Within r2SCAN+rVV10 with HSE06 band edges, antisite sulfur on the arsenic sublattice in Cs$_3$AsS$_4$ [Pnma, no. 62] is found to have an emission width at 300 K (hole capture at charge 0) of 0.52 eV.